Crystal  Symmetry  Case  expt.  Theory  Remark  Result
La2Pt4Ge3Si  P-4m2  -  -  r2SCAN  -  number of 5d electrons per lanthanum atom in filled states 2.2; band center ε_5d − E_F of occupied La states -2.86 eV; number of 4f electrons per lanthanum atom in filled states 0.2; band center ε_4f − E_F of occupied La states -2.25 eV; number of 5d electrons per platinum atom in filled states 8.9; band center ε_5d − E_F of occupied Pt states -3.97 eV
Na3DyCl6  P21/c  -  -  r2SCAN+rVV10  -  average on-site harmonic force constant for sodium 30 N/m; average on-site harmonic force constant for dysprosium 178 N/m; average on-site harmonic force constant for chlorine 60 N/m
BaYb2CoO5  Pnma  -  -  HSE06  -  computed min. direct gap 3.39 eV
Na2TlSbCl6  R3  -  -  HSE06  -  computed min. direct gap 4.17 eV; computed fundamental gap including spin–orbit effects 3.71 eV; computed E_g^dir (with SOC) 3.75 eV
KCl(100) [Fm-3m] grown on Zn2SnO4(001) [Imma] [spinel (100)]  -  -  -  r2SCAN+rVV10 with HSE06 band edges  -  band offset VBM(KCl) − VBM(Zn2SnO4) -1.36 eV; band offset CBM(KCl) − CBM(Zn2SnO4) 2.42 eV
Mg2Zn5Ga4  Immm  -  -  r2SCAN  -  plasma frequency ω_p 5.06 eV; r.m.s. Fermi speed 7.98 ×10⁵ m/s; resistivity–mean free path product (ρλ) 16.4 ×10⁻¹⁶ Ω m²; lowest plasma frequency ω_p 4.97 eV; maximum plasma frequency 5.13 eV; ρλ product along the best axis 15.1 ×10⁻¹⁶ Ω m²
K3PuBr7  Cm  -  -  r2SCAN+rVV10  -  size of the spin moment per plutonium atom with spin-orbit interaction included 3.85 μB; total m_s (with SOC) 3.86 μB per formula unit
4H-SiC  -  silicon divacancy (V_{Si}–V_{Si})  -  r2SCAN  v_Si–v_Si(-2) can rearrange into a lower defect; v_Si–v_Si(-3) can rearrange into a lower defect; the host may rearrange around v_Si–v_Si(-3)  (-2/-3) CTL above the VBM 2.12 eV
W3MoS3Se5  P3m1  under 4.5 GPa pressure  -  GFN1-xTB (tight binding)  -  lowest optical phonon frequency at Γ (imaginary shown as negative) 23.55 cm-1
EuThSi2O7  C2  -  -  HSE06  -  computed energy gap 2.40 eV
Ba3HfSn2O9(01-11) surface  P-3m1  terminated by HfSn2O6 over Ba3O3, from the bulk band edges  -  r2SCAN  -  surface electron affinity 2.69 eV
MgRh3(010) surface  Imm2  terminated by 2 Rh over MgRh and, on the other side, terminated by MgRh over 2 Rh  -  r2SCAN  -  avg. surface energy γ_s 2.06 J m-2; azimuthally averaged mean surface stress (tensile > 0) 2.9 N/m
monoclinic Pt3Si  -  -0.75% (001) biaxial strain  -  r2SCAN  -  average volume per atom 14.8 Å3/atom
Sr3Sn2O7  Cmcm  -  -  HSE06, with a core hole and no reference  -  mean E_B(O 1s) from core-hole HSE06 526.30 eV
Nb2Ni2GeSi(010) surface  Pmc21  slab thickness = 14.2 Å  -  r2SCAN  -  electron work function 4.14 eV
RbGd(SO4)2·H2O  P21/c  -  -  r2SCAN  -  Bader partial charge averaged over Rb sites 0.91 e; Bader partial charge averaged over Gd sites 2.33 e; Bader partial charge averaged over H sites 0.64 e; Bader partial charge averaged over S sites 4.09 e; Bader partial charge averaged over O sites -1.41 e
Hg3UTe2Cl6  P21/c  -  -  r2SCAN+rVV10  -  magnetic moment 0.17 μ_B/atom
AcAgOSe  P4/nmm  -  -  r2SCAN  -  lowest optical phonon frequency at Γ (imaginary shown as negative) 41.35 cm-1; mean high-frequency relative permittivity 6.349; static refractive index n(0) averaged over directions 2.520
Na5PuO6  C2/m  -  -  r2SCAN  -  conduction-band effective mass along b 8.0 m₀; effective mass of conduction electrons along a direction inclined 7° to the reciprocal lattice vector a* 11 m₀; m_e* at 7° from c 22 m₀
La2Rh4AgSn3  P-4m2  -  -  r2SCAN  -  average volume per atom 21.4 Å3/atom
a-Ge–Te–S (5 at.% Ge, 45 at.% Te and 50 at.% S)  -  -  -  r2SCAN+rVV10  a learned potential made the glass; this method failed its lab check; its conductivities tend to be low  κ_AF(300 K) 0.145 W/(m·K); thermal diffusivity D at room temperature 0.115 mm²/s
ThFe2C2  I4/mmm  -  -  r2SCAN  -  size of the spin moment per iron atom with spin-orbit interaction included 1.01 μB
KAgFe2Cl8  P-3m1  -  -  r2SCAN+U+rVV10  -  V_zz(K) -1.50 ×10²¹ V/m²; potassium electric field gradient (EFG) asymmetry parameter 0.00; unsigned quadrupole coupling constant (QCC) of K 2.19 MHz; highest ν_NQR(K) 1.09 MHz; V_zz(Ag) 0.43 ×10²¹ V/m²; silver electric field gradient (EFG) asymmetry parameter 0.64
amorphous silicon-carbon (71 at.% Si and 29 at.% C, mass density 2.454 g cm⁻³)  -  -  -  r2SCAN+rVV10  a learned potential made the glass  E 159 GPa; average bond length 2.127 Å; formation energy 0.271 eV atom⁻¹; mean normal stress (positive in compression) -6.0 GPa
Ag4In3Sn  Pmm2  -  -  r2SCAN  metallic, and in good metals electrons carry most of the heat  B/G 4.19; longitudinal wave speed c_L 3.15 km/s; transverse speed of sound 1.34 km/s; mean sound speed 1.52 km/s; θ_Debye 163 K; minimum lattice contribution to the thermal conductivity 0.42 W/(m·K)
Y6AgAl5  Cmmm  -  -  r2SCAN  -  elastic modulus c44 63.8 GPa; elastic modulus c55 65.1 GPa; elastic modulus c66 11.0 GPa
CsHP2O6  P-1  -  -  r2SCAN+SOC  -  r2SCAN-calculated gap including spin-orbit effects 6.14 eV
Cd4Se3S  Pmn21  H interstitial (H_{i}), at the chemical potential limit most favorable to the defect  -  r2SCAN+rVV10 with HSE06 band edges  further charges may be stable  midgap formation energy 1.30 eV
As2Se3  Pnma  -  As2Se3 (amorphous): density = 4.55 g/cm³; As2Se3 (phase not stated): cohesive energy = 2.93 eV per atom (heats of formation)  r2SCAN+rVV10  -  calculated density 5.15 g/cm^3; decomposition energy (negative if stable) 34 meV per atom; crystal binding energy relative to isolated atoms 2.95 eV atom⁻¹
Ba2Mg(BO3)2  R-3m  substitutional Si impurity at the B site (Si_{B}), at the chemical potential limit most favorable to the defect  -  r2SCAN with HSE06 band edges  -  midgap formation energy 2.39 eV
Ti4Si2N7  P-3m1  double counting: fixed, kelvin: 600, wavelength: 555  -  r2SCAN+DMFT at 600 K with no U on the anions and a fixed double counting  -  band gap in the paramagnetic state (DMFT optics) 0.0 eV; conductivity spectral weight from 0 to 0.5 eV in DMFT, normalised to its band-theory value 91 %
NiPS3  C2/m  -  -  r2SCAN+rVV10  -  phonon free energy F_ph(50 K) 50 meV per atom; phonon free energy F_ph(100 K) 48 meV per atom; phonon free energy F_ph(200 K) 36 meV per atom; phonon free energy F_ph(298 K) 15 meV per atom; phonon free energy F_ph(600 K) -89 meV per atom; phonon free energy F_ph(1000 K) -284 meV per atom